With rev-vdW-DF2, we obtain for MoReSe4 (space group Cm) a volume of the unit cell (Z = 2) of 243.9 Å³ and a volume per atom of 20.32 Å³.
With DFT-PBEsol, we obtain for Tl2TaCl2Br4 (space group C2/m) a cell volume (Z = 2) of 514.2 Å³.
Calculations on Ge2Te2SSe (space group Cm) with HSE06+D3(BJ) yield a unit cell volume of 356.4 Å³ and a number of formula units Z of 2.
With PET-OMAD-S (machine-learned potential), we obtain for MgScS2 (space group R-3m) a unit cell volume (hexagonal axes) of 207.1 Å³, a number of formula units Z of 3 and a volume per atom of 17.26 Å³.